Computed values

| Crystal | Space group | Functional | Adsorption energy of H on an anion [eV] |
|---|---|---|---|
| Ca₃Mo₂O₇(100) | Cc | r2SCAN+U | -0.24 |